First-principles data

1. amorphous lanthanum-oxygen (40 at.% La and 60 at.% O), Ti$_{i}$ defect, mean value for the sites sampled: HSE06 (remark: this method failed its lab check; a learned potential made the glass; only 1 of 5 sites gave a value) effective correlation energy U_eff at q = +1 0.42 eV
2. amorphous hafnium-silicon-nitrogen-oxygen (18.2 at.% Hf, 18.2 at.% Si, 18.2 at.% N and 45.5 at.% O), Ag$_{i}$ defect, mean value for the sites sampled: HSE06 (remark: this method failed its lab check in oxides; a learned potential made the glass) effective correlation energy U_eff at q = 0 0.00 eV